Computed values

Compound  Space group  Method  Longitudinal sound speed of a polycrystal [km/s]  Shear sound speed of a polycrystal [km/s]  Debye temperature from the elastic constants [K]
zirconium nickel antimonide (Zr3Ni3Sb4)  I-43d, No. 220  r2SCAN, from the elastic constants  5.16  2.89  360
CsTlPo2  I4/mcm, No. 140  r2SCAN+rVV10, from the elastic constants  1.93  1.05  100